crystal	symmetry	functional	elastic constant C44 [GPa]	Poisson's ratio (Hill average)	longitudinal speed of sound in a polycrystal [km/s]	transverse speed of sound in a polycrystal [km/s]	elastic Debye temperature [K]
ScNiSn intermetallic	F4̄3m	PBEsol	36.13	0.314	5.028	2.621	328.3
CsCdInCl₆ (cesium cadmium indium chloride)	P312	PET-MAD-S 1.6+D3(BJ) (machine-learned potential)	8.23	0.340	2.949	1.454	151.6